Simulation summary

- wurtzite aluminium nitride, C_{N} defect: r2SCAN meta-GGA full width at half height of the defect luminescence band at room temperature 0.56 eV, Huang-Rhys factor of the defect 7.7